α-aluminum oxide (space group R-3c, No. 167), complex of substitutional F on the O site and substitutional N on the O site | DFT-HSE06 (remark: F_O–N_O(+4) may not be converged; the host may rearrange around F_O–N_O(+4); shallow levels aren't counted) | upper limit of the stable charge-state range 4 e